First-principles data

DFT-HSE06 run on In5N3As2 [R-3m], (11-20) surface, 5.2 Å film (remark: doubtful: this k-mesh is coarse for a metal) finished: surface IP = 4.04 eV
DFT-HSE06 run on Pb3O(OH)2I2 [C2/m], (001) surface, ending in I over Pb, from the bulk band edges finished: surface IP = 6.77 eV
DFT-r2SCAN run on CuMnCrO4 [Imma], (001) surface, ending in Cu over Mn2O4, from the bulk band edges finished: surface IP = 4.57 eV
DFT-r2SCAN run on PdSe2 [C2/c], (001) surface, ending in Se over Pd, from the bulk band edges finished: surface IP = 5.33 eV
vdW-DF-cx run on KHgTlTe [F-43m, no. 216], (110) slab, 11.3 Å thick layer (remark: doubtful: the cells may differ in a second way, such as a distortion that only some of them made, so their differences needn't come from the stated change) finished: surface IP = 3.36 eV
r2SCAN+rVV10 run on PbZnO2 [P4mm, no. 99], 2D sheet, 2L (remark: doubtful) finished: surface IP = 3.96 eV
r2SCAN+rVV10 run on C12H10Cl3N2Sb [P-1], (1-10) surface, ending in H over Cl, from the bulk band edges finished: surface IP = 5.76 eV
DFT-PBEsol run on MgAg2GeO4 [I-4, no. 82], (100) slab, 7.5 Å thick layer finished: surface IP = 6.12 eV